First-principles data

When interstitial H in Th2O(PO4)2 (Cmce) (in the growth that favours it most) is calculated with r²SCAN with HSE06 band edges, the defect formation enthalpy with the Fermi energy at midgap is 0.75 eV. We ran r²SCAN+rVV10 with HSE06 band edges on Sb substituting for Te (Sb<sub>Te</sub>) in potassium lanthanum telluride KLaTe<sub>2</sub> (R-3m) (under the most favorable growth conditions for the defect) and found that its defect formation enthalpy with the Fermi energy at midgap is 0.89 eV. We ran r²SCAN+rVV10 with HSE06 band edges on a H interstitial (H<sub>i</sub>) in Si<sub>2</sub>SeS<sub>3</sub> (Cm) (under the most favorable growth conditions for the defect) and found that its defect formation enthalpy with the Fermi energy at midgap is 2.00 eV. We ran r²SCAN with HSE06 band edges on N substituting for O (N<sub>O</sub>) in 3R-InCuO<sub>2</sub> (under the most favorable growth conditions for the defect) (remark: further charges may be stable) and found that its defect formation enthalpy with the Fermi energy at midgap is 3.54 eV. We ran r²SCAN with HSE06 band edges on a H interstitial (H<sub>i</sub>) in Ga<sub>5</sub>P<sub>3</sub>Se<sub>3</sub> (Pmm2) (under the most favorable growth conditions for the defect) and found that its defect formation enthalpy with the Fermi energy at midgap is 1.13 eV. We ran r²SCAN+rVV10 with HSE06 band edges on interstitial H in Na3Tm2InSe6 (C2/m) (in the growth that favours it most) and found that its defect formation enthalpy with the Fermi energy at midgap is 1.51 eV. We ran r²SCAN with HSE06 band edges on Mg on the Be site (Mg<sub>Be</sub>) in BeMgSi<sub>2</sub>P<sub>4</sub> (I-4) (under the most favorable growth conditions for the defect) (remark: Its formation energy is below zero at every Fermi level, so either the crystal takes up this defect in bulk, or a competing phase that would limit it isn't listed) and found that its defect formation enthalpy with the Fermi energy at midgap is -0.12 eV. We ran r²SCAN+rVV10 with HSE06 band edges on F substituting for Se (F<sub>Se</sub>) in Cd<sub>4</sub>Te<sub>3</sub>Se (Pmm2) (under the most favorable growth conditions for the defect) and found that its defect formation enthalpy with the Fermi energy at midgap is 1.02 eV. When Dy incorporated on the In sublattice in monoclinic AlInTe3 (#9) (defect formation energy minimized over growth conditions) is calculated with r²SCAN+rVV10 with HSE06 band edges, the defect formation enthalpy with the Fermi energy at midgap is 1.36 eV. We ran r²SCAN+rVV10 with HSE06 band edges on interstitial Mg in MgZnSe2 (P3m1) (in the growth that favours it most) (remark: further charges may be stable) and found that its defect formation enthalpy with the Fermi energy at midgap is 1.05 eV. When interstitial Ca in Ca2ZnN2 (I4/mmm) (in the growth that favours it most) is calculated with r²SCAN with HSE06 band edges (remark: further charges may be stable), the defect formation enthalpy with the Fermi energy at midgap is 3.20 eV. We ran r²SCAN+rVV10 with HSE06 band edges on a Sn vacancy defect (Vac<sub>Sn</sub>) in lead tin telluride Pb<sub>3</sub>SnTe<sub>4</sub> (P4/mmm) (under the most favorable growth conditions for the defect) and found that its defect formation enthalpy with the Fermi energy at midgap is -0.36 eV. When S on the Se site (S<sub>Se</sub>) in W<sub>2</sub>SeS<sub>3</sub> (Pm) (under the most favorable growth conditions for the defect) is calculated with r²SCAN+rVV10 with HSE06 band edges, the defect formation enthalpy with the Fermi energy at midgap is -0.04 eV. We ran r²SCAN with HSE06 band edges on C substituting for N (C<sub>N</sub>) in CaN<sub>6</sub> (Fddd) (Wyckoff position 16g (0.12, 0.12, 0.5), in equilibrium with the host's decomposition products) (remark: further charges may be stable) and found that its defect formation enthalpy with the Fermi energy at midgap is 1.89 eV. We ran r²SCAN+rVV10 with HSE06 band edges on F substituting for S (F<sub>S</sub>) in Sr<sub>6</sub>SeS<sub>5</sub> (C2/m) (Wyckoff position 4h (0, 0.17, 0.5), at the chemical potential limit most favourable to the defect) and found that its defect formation enthalpy with the Fermi energy at midgap is -0.40 eV. When a H interstitial (H<sub>i</sub>) in strontium copper oxide Sr<sub>4</sub>Cu<sub>2</sub>O<sub>7</sub> (P2<sub>1</sub>/c) (in equilibrium with the host's decomposition products) is calculated with r²SCAN with HSE06 band edges, the defect formation enthalpy with the Fermi energy at midgap is 0.56 eV. We ran r²SCAN with HSE06 band edges on S on P's site in Ag2Cd3P10 (R3m) (site 9b at 0.18 0.82 0.24, in the growth that favours it most) and found that its defect formation enthalpy with the Fermi energy at midgap is 1.30 eV. We ran r²SCAN+rVV10 with HSE06 band edges on Na on Sn's site in K3Na2SnP3 (Cmce) (in the growth that favours it most) (remark: further charges may be stable) and found that its defect formation enthalpy with the Fermi energy at midgap is 1.60 eV. We ran r²SCAN+rVV10 with HSE06 band edges on N on Te's site in Cu2InAlTe4 (I-42m) (in the growth that favours it most) and found that its defect formation enthalpy with the Fermi energy at midgap is 3.32 eV. When F substituting for O (F<sub>O</sub>) in Bi<sub>2</sub>Si<sub>3</sub>O<sub>9</sub> (P6<sub>3</sub>/m) (12i site, fractional coordinates 0.08, 0.66, 0.61, growth regime where this defect forms most readily) is calculated with r²SCAN with HSE06 band edges (remark: further charges may be stable), the defect formation enthalpy with the Fermi energy at midgap is 0.70 eV. When Se substituting for As (Se<sub>As</sub>) in strontium magnesium arsenide SrMg<sub>2</sub>As<sub>2</sub> (P-3m1) (under the most favorable growth conditions for the defect) is calculated with r²SCAN+rVV10 with HSE06 band edges (remark: further charges may be stable), the defect formation enthalpy with the Fermi energy at midgap is 0.00 eV. We ran r²SCAN+rVV10 with HSE06 band edges on Sb on the Te site (Sb<sub>Te</sub>) in Ga<sub>4</sub>HgSb<sub>4</sub>Te (R3m) (under the most favorable growth conditions for the defect) and found that its defect formation enthalpy with the Fermi energy at midgap is 0.48 eV. We ran r²SCAN with HSE06 band edges on Sm on Sr's site in SrSc2(SeO3)4 (P-1) (in the growth that favours it most) and found that its defect formation enthalpy with the Fermi energy at midgap is 1.42 eV. When Mg on Ga's site in CdGaPS (R3m) (in the growth that favours it most) is calculated with r²SCAN with HSE06 band edges, the defect formation enthalpy with the Fermi energy at midgap is 0.97 eV.